Simulation summary

We ran r2SCAN+rVV10 on CeSi in Pnma and found that its unit-cell volume is 193.0 Å³ and its number of formula units Z is 4.

When AsS in Fm-3m, cubic is calculated with PBEsol, the unit cell volume (Z = 4) is 151.2 Å³.

When MnGa2GeN4 in Pmn21, orthorhombic is calculated with HSE06, the unit-cell volume is 187.0 Å³ and the number of atoms in the cell is 16.

We ran r2SCAN on YScIr2Ga4 in Amm2, orthorhombic and found that its volume of the conventional unit cell is 279.4 Å³, its number of formula units Z is 2 and its volume per atom is 17.46 Å³.

We ran PBEsol on Sn2Pb6Se5Te3 in Pm and found that its unit cell volume is 476.7 Å³, its number of formula units Z is 1 and its volume per atom is 29.79 Å³.

When LaCoO3 in P-1, triclinic is calculated with r2SCANh, the unit-cell volume (Z = 2) is 113.5 Å³.

When B3N2P in Imm2 is calculated with PET-OMat-S (machine-learned potential), the volume of the unit cell (Z = 2) is 92.68 Å³.

We ran PBE on ZrTi2C3 in Immm, orthorhombic and found that its conventional cell volume is 134.1 Å³, its number of atoms in the cell is 12 and its volume per atom is 11.17 Å³.

We ran PBEsol on ScIn3B2N6 in Cm, monoclinic and found that its volume of the unit cell is 279.0 Å³ and its number of atoms in the cell is 24.

When Pb3ZnSTe3 in R3m is calculated with TPSSh, the unit-cell volume (hexagonal axes) is 880.7 Å³ and the number of formula units Z is 3.

We ran PBEsol on CaCuF6 in R-3, rhombohedral and found that its volume of the conventional unit cell (hexagonal axes) is 310.2 Å³ and its number of formula units Z is 3.

When Mg3S2Se in Imm2, orthorhombic is calculated with r2SCAN, the volume of the conventional unit cell (Z = 2) is 284.6 Å³.